## Tl2Pb3US6 [C2/m]
r2SCAN+rVV10 results
hull distance: 23 meV atom⁻¹
atomisation energy per atom: 4.10 eV/atom
volumetric mass density: 7.46 g/cc
E_form (SOC): -0.806 eV/atom

## Eu4Ir [I41/amd]
r²SCAN results
optical dielectric constant (real part, 633 nm): -1.9
imaginary permittivity ε″ at 633 nm: 11

## Cu2EuKF8 [I422]
r2SCAN shifted to the HSE06 gap results
ordinary-ray index of refraction at a wavelength of 589 nm: 1.55
refractive index along the c axis at 589 nm: 1.59

## Mg3Te2Se [Immm]
vdW-DF2 results
minimum optical phonon frequency ω_min at the Γ point (imaginary modes negative): -64.36 cm^-1

## Ba8SrAu4 [C2/m]
r²SCAN results
ρλ product along the least favorable axis: 55.2 ×10⁻¹⁶ Ω m²
degree of transport spin polarisation: -6 %

## Ge4RuP4 [P1], ε_[100] = -2.25%, uniaxial
PBEsol+DMFT results
largest paramagnetic-state d-shell local moment at long times: 0.000 μB
maximum instantaneous local moment of a d shell: 1.353 μB

## Eu2Pt2In [C2/c], 151Eu Mössbauer spectrum
r²SCAN results
europium isomer shift referenced to EuF3: -6.4 mm/s
quadrupolar coupling constant at the Eu nucleus: 12.81 mm/s
zz component of the Eu electric-field-gradient tensor in its principal axis system: 10.2 ×10²¹ V/m²
EFG asymmetry (Eu): 0.99

## Sc6SiS5 [C2/m]
phonons alone in r2SCAN, at 300 K results
conduction-electron mean free path at 300 K calculated with r2SCAN plus any correction for spin-orbit interaction: 6.1 nm
resistivity due to electron-phonon scattering at 300 K: 23.94 μΩ·cm

## SnGdO [P4/nmm]
r²SCAN results
elastic stiffness constant C11: 132 GPa
elastic stiffness constant C12: 51.1 GPa
elastic stiffness constant C13: 50.3 GPa
elastic stiffness constant C33: 116 GPa
elastic stiffness constant C44: 22.1 GPa
elastic stiffness constant C66: 67.4 GPa

## VKS2 [C2/c]
r2SCAN+rVV10 shifted to the HSE06 gap results
calculated absorption edge offset above Eg: 0.01 eV
threshold energy for direct absorption of 10 per micrometer: 2.00 eV
ideal solar cell efficiency η (thickness L = 0.5 μm, direct absorption): 23.4 %

## GaAgTeS [I2_12_12_1]
GW (G₀W₀@r2SCAN) results
calculated Eg^dir: 1.76 eV
quasiparticle weight at the valence band maximum: 0.77
CBM quasiparticle weight Z: 0.79
calculated Eg (with SOC): 1.66 eV
calculated minimum direct band gap with spin-orbit coupling: 1.66 eV

## L12 Pt3Er
r²SCAN results
Er RMS displacement per axis at 0 K: 0.030 Å
Pt RMS displacement per axis at 0 K: 0.029 Å

## AuPtLaSi2, (100) surface slab, ~11 Å thick, indexed on the ordered crystal's axes, outermost Au replaced by Zn
HISS+SOC results
near-Fermi-level density of states (DOS, window half-width ≈ 0.2 eV): 0.324 states/eV per atom

## SnZnGeO5 [C2/c]
r²SCAN results
remark: doubtful
harmonic average of the effective mass of holes over crystal directions: 1.534 m₀

## BiSiTe3 [P-31m], O at the Te position, defect formation energy minimized over growth conditions
r2SCAN+rVV10 with HSE06 band edges results
remark: further charges may be stable
energy of formation for net charge 0 with the electron chemical potential at the VBM: 2.33 eV
energy of formation for net charge -2 with the electron chemical potential at the VBM: 3.95 eV

## HgAgCuSiS4 [Pc]
r²SCAN results
calculated band gap: 0.7 eV